## Np₃O₁₂Rb₂Zn (space group C2/m)
r2SCAN+U results
unit-cell volume (Z = 2): 623.5 Å³